Within MS2, B2 AuMg (space group Pm-3m) is found to have a unit cell volume (Z = 1) of 34.67 Å³ and a volume per atom of 17.33 Å³.

CsAuTe (space group Pmma) was studied in r²SCAN+rVV10, where its unit cell volume equals 233.3 Å³, its number of atoms in the cell equals 6 and its volume per atom equals 38.89 Å³.

Within DFT (r2SCAN), CaLa2Au8 (space group C2/m) is found to have a unit cell volume (22 atoms) of 498.3 Å³ and a volume per atom of 22.65 Å³.

Hf5Fe4Cu (space group P4/mmm) was studied in PET-OMat-S (machine-learned potential), where its unit cell volume (Z = 1) equals 157.1 Å³ and its volume per atom equals 15.71 Å³.

VMo (space group Pm-3m) was studied in DFT (r2SCAN), where its unit cell volume equals 28.67 Å³ and its number of atoms in the cell equals 2.

HfZr2TiN4 (space group Cccm) was studied in DFT (PBEsol), where its unit cell volume equals 355.2 Å³ and its number of formula units Z equals 4.

Within PBE0, thortveitite (scandium disilicate) (space group C2/m) is found to have a unit cell volume (Z = 2) of 252.6 Å³ and a volume per atom of 11.48 Å³.

ScHf3 (space group P6_3/mmc) was studied in DFT (r2SCAN), where its unit cell volume (Z = 2) equals 181.0 Å³.